Simulation summary

1. Y3NiPd (R3), species: O2: r2SCAN meta-GGA energy given off on taking up O2 12.85 eV per molecule, mass that the first step takes up as O2 5.6 %